Calculated properties

Within r²SCAN+rVV10, ZnIn<sub>3</sub>AsSe<sub>4</sub> (P1, #1) is found to have a formation enthalpy of -0.6 eV atom⁻¹.